Simulation summary

r²SCAN predicts that Ga<sub>3</sub>In<sub>2</sub>As<sub>5</sub> (Cm) has a cell volume of 498.7 Å³ and a number of formula units Z of 2.

PBEsol gives SnGe3Se4 (Cm) a cell volume of 365.4 Å³ and a number of atoms in the cell of 16.

PBE gives SnSi<sub>3</sub>Ge<sub>4</sub> (P3m1) a cell volume of 380.0 Å³, a number of formula units Z of 2 and a volume per atom of 23.75 Å³.

PBEsol predicts that Ba4CaIn2Sb (I4/mcm) has a cell volume (32 atoms) of 1227 Å³.

PBE gives NbTaLi<sub>2</sub>S<sub>6</sub> (R3) a cell volume (hexagonal axes) of 584.5 Å³ and a number of atoms in the cell of 30.

r2SCAN+rVV10 predicts that MnBaSiSe<sub>4</sub> (P2<sub>1</sub>/m) has a cell volume (Z = 2) of 369.5 Å³.

SevenNet-l3i5 (machine-learned potential) predicts that RuPS (P2<sub>1</sub>/c) has a cell volume of 182.6 Å³ and a number of atoms in the cell of 12.

PET-OMat-S (machine-learned potential) predicts that Fe3Ni5 (Cmmm) has a cell volume (Z = 2) of 177.6 Å³.

r²SCAN gives Be<sub>2</sub>Tl<sub>3</sub>NaF<sub>8</sub> (P-3m1) a cell volume (14 atoms) of 211.7 Å³ and a volume per atom of 15.12 Å³.

r²SCAN gives CmNi2 (Fd-3m) (remark: not the ground state) a cell volume (24 atoms) of 365.4 Å³.

r²SCAN gives Li2BaSn (Pmmn) a cell volume (8 atoms) of 227.6 Å³.

PET-OMat-S (machine-learned potential) gives cupric molybdate (CuMoO<sub>4</sub>) (Cmcm) a cell volume of 324.6 Å³ and a number of atoms in the cell of 24.